First-principles data

Ta3B2 in P4/mbm / r2SCAN / mean linear thermal expansivity at 1000 K 6.2 ppm/°C / mean linear thermal expansivity at 1300 K 6.3 ppm/°C
Y2ScZrBi4 in P2/m / r2SCAN+rVV10 / E_f -0.86 eV per atom
CuCoSnS4 in Imma / r2SCAN + SOC (remark: The undoped crystal's own electrons and holes change the coefficient by 10 μV/K or more up to 10¹⁹ per cm³ at 600 K and up to 10²⁰ at 900 K, and the second set's often at heavier doping and lower temperature too. Those values, of which some even have their sign reversed, hang on the gap, and on giving electrons and holes the same relaxation time. r2SCAN usually makes a gap too narrow) / Sa (undoped, 300 K) -425 uV/K / Sa (undoped, 600 K) -254 uV/K / Sa (undoped, 900 K) -193 uV/K / Seebeck coefficient along b at zero doping and T = 300 K -490 uV/K / Seebeck coefficient along b at zero doping and T = 600 K -278 uV/K / Seebeck coefficient along b at zero doping and T = 900 K -215 uV/K
film of face-centered cubic Th(110) on cubic Ir3Ge7(110) / r2SCAN+rVV10 / separation work 3.22 J m-2 / shortest interfacial contact distance 2.79 Å / Φ(Th) − Φ(Ir3Ge7) -1.60 eV